Simulation summary

orthorhombic TlCuZrSe₃ (space group Cmcm) (temperature: 300) was studied in derived from AMSET without the carriers' screening of phonons (r²SCAN's bands fitted to HSE06's, with spin-orbit coupling), and from the phonons' Boltzmann equation (r²SCAN+rVV10), where its n-type zT_max at 600 K with κ_lat extrapolated from 300 K equals 0.77.
hexagonal Sc₄SnC₂Sb (space group P-6m2) was studied in DFT (r2SCAN), where its unscreened Drude ħω_p equals 4.54 eV, its minimum unscreened ħω_p over polarizations equals 0.81 eV, its energy of the lowest plasmon mode equals 14.33 eV, its plasmonic quality factor −ε_1/ε_2 at 633 nm equals 0.01 and its solar absorptance of an opaque sample equals 46 %.
Within hybrid DFT (HSE06), monoclinic NaCr(CO₃)(SO₄) (space group P2₁) is found to have a highest Cr on-site moment magnitude within atom-centered spheres of 2.46 Bohr magnetons.
tetragonal TiPt₂Ag (space group I4/mmm) was studied in PET-OMat-S (machine-learned potential), where its bulk elastic modulus equals 196 GPa.
Within DFT (r2SCAN), orthorhombic Zr₂Zn₂Sn (space group Cmmm) is found to have a Sn 5p orbital occupancy per atom of 3.2 and a Sn 5p-band center vs. E_F (occupied states) of -3.44 eV.
orthorhombic YScPdCu (space group Amm2) was studied in DFT (LDA) (remark: doubtful: it includes the strain energy of another functional's geometry), where its heat of formation equals -0.54 eV/atom.
Within r²SCAN+rVV10 and r²SCAN, monoclinic BiCdO₂Cl (space group P2₁/m) is found to have an average energy of the polar longitudinal-optic modes of 40 meV.
Within DFT-PBEsol, tetragonal Fe₅Si₃(100) surface (space group I4/mcm) is found to have a surface energy σ of 2.73 J m-2.
tetragonal MgVGe (space group P4/nmm) was studied in r²SCAN + SOC, where its orbital moment μ_L of V for spins parallel to the c axis equals -0.012 Bohr magnetons and its V orbital moment for magnetization along [1 −1 0] equals -0.013 Bohr magnetons.
The Snᵢ defect in K2NiF4-type Sr₂SnO₄ (space group I4/mmm) was studied in r²SCAN with HSE06 band edges (remark: further charges may be stable), where its emission FWHM at 300 K for electron capture in charge state +4 equals 0.70 eV.
Within r²SCAN + SOC, orthorhombic InSbSe₃ (space group Cmc2₁) (remark: The undoped crystal's own electrons and holes change the coefficient by 10 μV/K or more up to 10¹⁸ per cm³ at 600 K and up to 10¹⁹ at 900 K, and the second set's often at heavier doping and lower temperature too. Those values, of which some even have their sign reversed, hang on the gap, and on giving electrons and holes the same relaxation time. r2SCAN usually makes a gap too narrow. HSE06 gives these bands a gap of 0.58 eV) is found to have a σ_a/τ (undoped, 300 K) of 0.00076 ×10¹⁸ per Ω m s, a σ_a/τ (undoped, 600 K) of 0.11 ×10¹⁸ per Ω m s, a σ_a/τ (undoped, 900 K) of 0.87 ×10¹⁸ per Ω m s, an undoped electrical conductivity over relaxation time along the b axis at 300 K of 0.00038 ×10¹⁸ per Ω m s, an undoped electrical conductivity over relaxation time along the b axis at 600 K of 0.042 ×10¹⁸ per Ω m s and an undoped electrical conductivity over relaxation time along the b axis at 900 K of 0.27 ×10¹⁸ per Ω m s.
orthorhombic SiSe₂(010)/cubic GaAs(110) was studied in r²SCAN+rVV10, where its work of separation W_sep equals 0.16 J m-2, its d_min (film–substrate) equals 3.54 angstrom and its interfacial dipole shift equals -0.08 eV.
Within DFT (r2SCAN), tetragonal Hf₂Ir₃CuSi₄ (space group P-4m2) is found to have a heat of formation of -0.77 eV/atom.
Within DFT (r2SCAN), rhombohedral NaEuS₂ (space group R-3m) is found to have a computed energy band gap of 0.00 eV.
Within CHGNet 0.3.0 (machine-learned potential), LaYRu2Co2B4 (space group C222) (+1.5% uniaxial strain along [100]) is found to have a lowest optical phonon frequency at Γ (imaginary shown as negative) of 36.91 1/cm.
Within DFT (r2SCAN), Hf6IrSn (space group R-3) is found to have a (ρλ)_max (worst transport axis) of 29.9 ×10⁻¹⁶ Ω m².